- Ni₂TlGaO₅ [Cmcm]: r2SCAN meta-GGA magnetic moment 0.00 μB/formula unit
- Hf₂PS₂ [R3̄m]: r2SCAN meta-GGA total spin moment 0.00 μB per formula unit
- RbNa2BO3 [Pmmn]: DFT (PBE) total magnetic moment 0.00 μB per formula unit
- Sc₇Si₂Te₂ [Imm2]: r²SCAN+rVV10 (remark: the magnetic order is undecided) magnetic moment per formula unit 0.00 μB